Calculated properties

Within r2SCAN+rVV10, AlSb (F-43m) is found to have a r2SCAN full-QHA average linear CTE at 300 K of 4.4 ppm/K and a percentage of the positive CTE contribution offset by negative-Grüneisen modes at 300 K (r2SCAN) of 29 %. As measured, it has a linear thermal expansion coefficient of 4.2 10⁻⁶/K (sphalerite, 300 K).